First-principles data

formula; space group; functional; result
Al₂GaB₂P₅; Cm; AM05; unit cell volume (Z = 2) 328.3 Å³
ZrRhGe; Pnma; r²SCAN; "unit cell volume (12 atoms) 200.5 Å³; volume per atom 16.71 Å³"